Simulation summary

compound; symmetry; case; method; electronic heat capacity coefficient γ [mJ/(mol K²)]
TaNb2Si2; P4/mbm; -; PBEsol+DMFT; 8.425
Co3RuTa2; R-3m; -; PBEsol+DMFT; 28.434
Ga2NiZr6; P-62m; -; PBEsol+DMFT; 24.624
NbCoNiAl; F-43m; -1.5% biaxial strain in the (001) plane; PBEsol+DMFT; 18.556
Na2NiO2; R-3m; -; PBEsol+DMFT; 19.150
NiPSr2; Amm2; -; PBEsol+DMFT; 10.080
Ag3Ni4; I4/mmm; -; PBEsol+DMFT; 85.19
gamma′-Co3Ta; -; +0.75% shear strain between [001] and [110]; PBEsol+DMFT; 11.428
Zr4NiGaN2; P-6m2; -1.5% biaxial strain in the (0001) plane; PBEsol+DMFT; 16.808
FeGa5Os4; P4/mmm; +0.8% biaxial strain in the (110) plane; PBEsol+DMFT; 30.20
GaMgRu; Cmcm; -; PBEsol+DMFT; 2.955
NbGaN2; P3m1; -; PBEsol+DMFT; 4.440